Calculated properties

YLa2As3 (space group P-3m1, #164) | r2SCAN+rVV10 | volume-normalized absorption cross section of a small nanosphere in water (400–700 nm) 11 μm²/μm³ | volume-normalized absorption cross section of a small nanosphere in water (700–1350 nm) 4.4 μm²/μm³
MgNbIr2 (space group P4/mmm) | r2SCAN | volume-normalized absorption cross section of a small nanosphere in water (400–700 nm) 14 μm²/μm³ | volume-normalized absorption cross section of a small nanosphere in water (700–1350 nm) 5.4 μm²/μm³
Ir9Sc2La (space group R-3m, #166) | r2SCAN | volume-normalized absorption cross section of a small nanosphere in water (400–700 nm) 11 μm²/μm³ | volume-normalized absorption cross section of a small nanosphere in water (700–1350 nm) 2.9 μm²/μm³
ZnPt6Ba2As (space group C2/m, #12) | r2SCAN | volume-normalized absorption cross section of a small nanosphere in water (400–700 nm) 15 μm²/μm³ | volume-normalized absorption cross section of a small nanosphere in water (700–1350 nm) 5.7 μm²/μm³
Ga4Ni (space group Im-3m, #229) | r2SCAN | volume-normalized absorption cross section of a small nanosphere in water (400–700 nm) 16 μm²/μm³ | volume-normalized absorption cross section of a small nanosphere in water (700–1350 nm) 2.3 μm²/μm³
Sn2IrNi (space group Pmma, #51) | r2SCAN | volume-normalized absorption cross section of a small nanosphere in water (400–700 nm) 18 μm²/μm³ | volume-normalized absorption cross section of a small nanosphere in water (700–1350 nm) 5.9 μm²/μm³
Ho7Co6Sn23 (space group P-3m1) | r2SCAN | volume-normalized absorption cross section of a small nanosphere in water (400–700 nm) 10 μm²/μm³ | volume-normalized absorption cross section of a small nanosphere in water (700–1350 nm) 3.1 μm²/μm³
Sn2ZnMgSr (space group P4/nmm, #129) | r2SCAN | volume-normalized absorption cross section of a small nanosphere in water (400–700 nm) 11 μm²/μm³ | volume-normalized absorption cross section of a small nanosphere in water (700–1350 nm) 7.2 μm²/μm³
TbCd2 (space group P6/mmm) | r2SCAN | volume-normalized absorption cross section of a small nanosphere in water (400–700 nm) 21 μm²/μm³ | volume-normalized absorption cross section of a small nanosphere in water (700–1350 nm) 6.6 μm²/μm³
Au4Ag5Pd2 (space group P2/m, #10) | r2SCAN | volume-normalized absorption cross section of a small nanosphere in water (400–700 nm) 24 μm²/μm³ | volume-normalized absorption cross section of a small nanosphere in water (700–1350 nm) 4.6 μm²/μm³
Sc2Pd3Cu3 (space group Pmmm) | r2SCAN | volume-normalized absorption cross section of a small nanosphere in water (400–700 nm) 13 μm²/μm³ | volume-normalized absorption cross section of a small nanosphere in water (700–1350 nm) 5.1 μm²/μm³
In2Ga2Sn (space group P4/mbm) | r2SCAN | volume-normalized absorption cross section of a small nanosphere in water (400–700 nm) 4.2 μm²/μm³ | volume-normalized absorption cross section of a small nanosphere in water (700–1350 nm) 1.1 μm²/μm³
Nb2P5 (space group Pnma, #62) | r2SCAN | volume-normalized absorption cross section of a small nanosphere in water (400–700 nm) 7.8 μm²/μm³ | volume-normalized absorption cross section of a small nanosphere in water (700–1350 nm) 4.1 μm²/μm³
Pd6YCa5 (space group Cmmm, #65) | r2SCAN | volume-normalized absorption cross section of a small nanosphere in water (400–700 nm) 37 μm²/μm³ | volume-normalized absorption cross section of a small nanosphere in water (700–1350 nm) 3.6 μm²/μm³
IrRh6Fe (space group Fm-3m, #225) | r2SCAN | volume-normalized absorption cross section of a small nanosphere in water (400–700 nm) 7.2 μm²/μm³ | volume-normalized absorption cross section of a small nanosphere in water (700–1350 nm) 1.7 μm²/μm³
Sr2P3 (space group Pnna, #52) | r2SCAN | volume-normalized absorption cross section of a small nanosphere in water (400–700 nm) 11 μm²/μm³ | volume-normalized absorption cross section of a small nanosphere in water (700–1350 nm) 12 μm²/μm³